Calculated properties

C$_{2}$HgIn$_{3}$ [Pmma, #51] by r2SCAN => unit cell volume (Z = 4) 521.8 Å³